Calculated properties

With r2SCAN, we obtain for Sc3Ru3GaGe2 [P-62m] a shear elastic modulus of 85.6 GPa, a Young's modulus of elasticity of 217 GPa, a Poisson coefficient of 0.27, a ρ_calc of 7.49 g/cc, a bulk modulus B of 157 GPa and a universal anisotropy factor A_U of 0.21.

Calculations on tetragonal TaNb2Ir3 [P4/mmm] with r2SCAN yield a shortest Ta–Ir bond length of 2.78 angstrom and a shortest Nb–Ir bond length of 2.80 angstrom.